Q: What does r2SCAN meta-GGA give for tetragonal YPuO2Te [I4mm]?
A: The magnetic moment on the plutonium atom is 4.29 μB and the magnetic moment on the tellurium atom is -0.03 μB.

Task: estimate the r²SCAN+U result for monoclinic Yb2NiRuO6 [C2/m].
Answer: magnetic moment on the ytterbium atom 0.68 μB, magnetic moment on the nickel atom -1.64 μB and magnetic moment on the ruthenium atom 1.36 μB

Task: estimate the r2SCAN meta-GGA result for Y3InO [P63/mmc].
Answer: magnetic moment on the yttrium atom 0.15 μB and magnetic moment on the indium atom -0.09 μB

Task: estimate the r²SCAN+U result for rhombohedral FeSn3(PO4)6 [R3].
Answer: magnetic moment on the iron atom 4.05 μB

Task: estimate the r2SCAN meta-GGA result for monoclinic La2AcPuO8 [P2/m].
Answer: magnetic moment on the plutonium atom 1.14 μB

Q: What does r2SCAN meta-GGA give for trigonal AcRhSbO6 [P-31c]?
A: The magnetic moment on the rhodium atom is 0.51 μB.

Q: What does r2SCAN meta-GGA give for rhombohedral CaIn(BO3)2 [R-3]?
A: The magnetic moment on the oxygen atom is 0.11 μB.

Q: What does r²SCAN+U give for YVW2O8 [P2/c]?
A: The magnetic moment on the vanadium atom is 1.61 μB and the magnetic moment on the tungsten atom is 0.42 μB.

Q: What does r2SCAN meta-GGA give for tetragonal Sc2FeCu [P4/mmm]?
A: The magnetic moment on the scandium atom is -0.29 μB and the magnetic moment on the iron atom is 2.38 μB.

Q: What does r2SCAN meta-GGA give for Hf3MnCo2 [P4/mmm]?
A: The magnetic moment on the manganese atom is -0.34 μB and the magnetic moment on the cobalt atom is 1.32 μB.

Task: estimate the r2SCAN meta-GGA result for cubic VFe3 [Fm-3m].
Answer: magnetic moment on the vanadium atom -1.65 μB

Q: What does r2SCAN meta-GGA give for Rb2CdZn3F12 [R-3m]?
A: The magnetic moment on the cadmium atom is 0.04 μB and the magnetic moment on the zinc atom is 0.22 μB.

Q: What does r2SCAN meta-GGA give for cubic Fr4NaHg3F12 [Im-3m]?
A: The magnetic moment on the mercury atom is 0.11 μB.

Task: estimate the r2SCAN meta-GGA result for tetragonal MnNi2 [I41/amd].
Answer: magnetic moment on the manganese atom 3.56 μB

Q: What does r2SCAN meta-GGA give for monoclinic Li3Mn2TiSe6 [C2/m]?
A: The magnetic moment on the manganese atom is 4.18 μB and the magnetic moment on the titanium atom is 0.24 μB.

Task: estimate the r²SCAN+U result for BaMnF6 [R-3].
Answer: magnetic moment on the manganese atom 2.49 μB

Q: What does r2SCAN meta-GGA give for orthorhombic Ti2Ni3Rh3 [Pmmm]?
A: The magnetic moment on the titanium atom is -0.18 μB.

Q: What does r2SCAN meta-GGA give for orthorhombic YbZr2F11 [Ibam]?
A: The magnetic moment on the ytterbium atom is 0.98 μB.

Task: estimate the r²SCAN+rVV10 result for cubic Fr2GdAgCl6 [Fm-3m].
Answer: magnetic moment on the gadolinium atom 6.94 μB

Q: What does r²SCAN+rVV10 give for triclinic C24H32CuN4O6 [P-1]?
A: The magnetic moment on the copper atom is 0.66 μB.

Task: estimate the r²SCAN+U+rVV10 result for monoclinic Cu2FeBr6 [C2/c].
Answer: magnetic moment on the copper atom 0.31 μB

Task: estimate the r2SCAN meta-GGA result for cubic CuGaCr4Se8 [F-43m].
Answer: magnetic moment on the copper atom -0.09 μB, magnetic moment on the gallium atom 0.03 μB and magnetic moment on the chromium atom 2.91 μB

Task: estimate the r2SCAN meta-GGA result for tetragonal Ba4GeP [P4/mmm].
Answer: magnetic moment on the barium atom 0.05 μB and magnetic moment on the germanium atom -0.05 μB

Q: What does r²SCAN+rVV10 give for monoclinic NaTlNpCl5 [C2/c]?
A: The magnetic moment on the neptunium atom is 3.68 μB.

Q: What does r²SCAN+rVV10 give for monoclinic CaPaCl6 [C2/m]?
A: The magnetic moment on the protactinium atom is 0.92 μB.

Q: What does r2SCAN meta-GGA give for rhombohedral FeCo6 [R-3]?
A: The magnetic moment on the iron atom is 2.91 μB and the magnetic moment on the cobalt atom is 2.05 μB.

Q: What does r2SCAN meta-GGA give for tetragonal Ti5Fe4In [P4/mmm]?
A: The magnetic moment on the indium atom is 0.03 μB.

Q: What does r2SCAN meta-GGA give for Mg3VH7 [P63/mmc]?
A: The magnetic moment on the vanadium atom is 1.13 μB.

Q: What does r2SCAN meta-GGA give for Sc2CoZn3 [R-3m]?
A: The magnetic moment on the scandium atom is -0.18 μB and the magnetic moment on the cobalt atom is 1.52 μB.

Task: estimate the r2SCAN meta-GGA result for hexagonal V2Ni3Ge [P63/mmc].
Answer: magnetic moment on the vanadium atom 1.36 μB, magnetic moment on the nickel atom 0.40 μB and magnetic moment on the germanium atom -0.05 μB

Q: What does r2SCAN meta-GGA give for Pd6AgAu [C2/m]?
A: The magnetic moment on the gold atom is 0.03 μB.

Q: What does r2SCAN meta-GGA give for cubic Li4BaCu3F12 [Im-3]?
A: The magnetic moment on the copper atom is 0.76 μB and the magnetic moment on the fluorine atom is 0.06 μB.